DFT results

Sn₈Pt₇CuTe₈ [P1, #1]; r2SCAN+rVV10; volume of the conventional unit cell (24 atoms) 564.7 Å³
C6H6IP [P21/m]; rVV10; cell volume V 367.4 Å³; number of formula units Z 2
GeCd₂Zn₃O₆ [R3, #146]; DFT (r2SCAN); conventional cell volume (hexagonal axes) 487.0 Å³; number of formula units Z 3
GaRh2Se4 [Fd-3m]; DFT (r2SCAN); cell volume V (56 atoms) 1190 Å³